Computed values

According to r2SCAN meta-GGA, cubic SrReO₃ [#221] has a cell volume V of 62.90 Å³ and a number of formula units Z of 1.

At the r2SCAN meta-GGA level, Sc5ZrIn2 [Pbam] shows a unit cell volume (16 atoms) of 369.0 Å³.

According to GGA-PBE, rhombohedral Mo₆FeCo₆ [#166] has a unit-cell volume (hexagonal axes, Z = 3) of 496.9 Å³.

At the r2SCAN meta-GGA level, cubic CuPt₃O₄ [#223] shows a unit cell volume (Z = 2) of 184.6 Å³ and a volume per atom of 11.54 Å³.